| compound | symmetry | method | remark | result |
|---|---|---|---|---|
| Cs2NaYCl6 | Fm-3m | r2SCAN+rVV10 | - | gap slope with pressure -7.6 meV/GPa; calculated gap slope with log volume 0.19 eV; calculated least direct gap slope with log volume 0.19 eV; hydrostatic bulk modulus 24.5 GPa |
| Ba2LaCu2TaO8 | #123 | DFT (r2SCAN) | - | gap slope with pressure 6.3 meV/GPa; calculated gap slope with log volume -0.84 eV; calculated least direct gap slope with log volume 0.48 eV; log moment slope with log volume 0.11; hydrostatic bulk modulus 132 GPa |
| LaO(NO3) | #59 | DFT (r2SCAN) | - | gap slope with pressure -40.6 meV/GPa; calculated gap slope with log volume 3.06 eV; calculated least direct gap slope with log volume 2.77 eV; hydrostatic bulk modulus 75.4 GPa |
| (H3O)Al(H5O2)F5·2H2O | Pc | r2SCAN+rVV10 | - | gap slope with pressure 39.9 meV/GPa; calculated gap slope with log volume -1.41 eV; calculated least direct gap slope with log volume -2.84 eV; hydrostatic bulk modulus 35.3 GPa |
| Sm4N2S3 | #12 | DFT (r2SCAN) | 4f levels left out | gap slope with pressure -42.3 meV/GPa; calculated gap slope with log volume 3.25 eV; calculated least direct gap slope with log volume 3.58 eV; hydrostatic bulk modulus 76.9 GPa |
| NaCoF3 | Cmcm | r2SCAN+U | - | gap slope with pressure -11.8 meV/GPa; calculated gap slope with log volume 0.83 eV; calculated least direct gap slope with log volume 0.77 eV; log moment slope with log volume 0.01; hydrostatic bulk modulus 70.2 GPa |
| CrSbSe3 | #11 | r2SCAN+rVV10 | - | gap slope with pressure -84.7 meV/GPa; calculated gap slope with log volume 2.69 eV; calculated least direct gap slope with log volume 1.65 eV; log moment slope with log volume 0.22; hydrostatic bulk modulus 31.7 GPa |
| thortveitite-type Cd2As2O7 | - | DFT (r2SCAN) | - | gap slope with pressure 30.7 meV/GPa; calculated gap slope with log volume -3.12 eV; calculated least direct gap slope with log volume -5.76 eV; hydrostatic bulk modulus 102 GPa |